## MgCuZnO3 [P3m1]
GGA-PBEsol results
magnetic moment: 0.41 μB per formula unit

## SrIn3Ge [I4mm]
r²SCAN results
magnetic moment: 0.00 μB per formula unit

## NaYbP2S6 [P-1]
BLYP results
magnetic moment: 0.99 μB per formula unit

## K2Hf(BO3)2 [P-3]
r²SCAN results
magnetic moment: 0.00 μB per formula unit

## ferroelectric sodium nitrite
r²SCAN results
magnetic moment: 0.00 μB per formula unit

## Cu3Ge5P6 [I-43m]
r²SCAN results
magnetic moment: 0.00 μB per formula unit

## Ni5Ag4 [I4/mmm]
r²SCAN results
remark: another spin order may be lower
magnetic moment: 2.87 μB per formula unit

## Lu4Sc2RhO12 [P1]
r2SCAN+rVV10 results
remark: another spin order may be lower
magnetic moment: 3.00 μB per formula unit

## K2BrClF2 [C2/m]
r2SCAN+rVV10 results
magnetic moment: 0.00 μB per formula unit

## Bi2Mn4O9 [C2/c]
HSE results
magnetic moment: 0.00 μB per formula unit

## CaMgFe4O6 [C2/m]
PBEsol+SOC results
remark: another spin order may be lower
magnetic moment: 15.99 μB per formula unit

## MoTlOCl4 [C2]
rVV10 results
remark: another spin order may be lower
magnetic moment: 1.00 μB per formula unit

## Pt2PdMn3 [P3m1]
r²SCAN results
remark: not the ground state
magnetic moment: 12.90 μB per formula unit

## MnBiTe3 [C2/m]
GGA-PBE results
magnetic moment: 0.00 μB per formula unit

## Sr2Ca2MnFe3O12 [Pm]
r2SCAN+U results
magnetic moment: 15.0 μB per formula unit

## Mn2FeNiP2 [Pmc21]
GGA-PBE results
remark: another spin order may be lower
magnetic moment: 5.98 μB per formula unit

## HfCoH3 [Cmcm]
r²SCAN results
magnetic moment: 0.00 μB per formula unit

## MgPt2Ge [P63/mmc]
r²SCAN results
magnetic moment: 0.00 μB per formula unit

## CrMnAs2 [Pmc21]
GGA-PBEsol results
magnetic moment: 3.01 μB per formula unit

## YPdRuO5 [P2/m]
r²SCAN results
magnetic moment: 0.00 μB per formula unit

## Hf4CoPd [P4/mcc]
r²SCAN results
magnetic moment: 0.00 μB per formula unit

## ScVMoO7 [P21/c]
r2SCAN+rVV10 results
magnetic moment: 0.00 μB per formula unit

## Ra3GeO5 [I4/mcm]
r²SCAN results
magnetic moment: 0.00 μB per formula unit

## CaBe2P2 [P-3m1]
r²SCAN results
magnetic moment: 0.00 μB per formula unit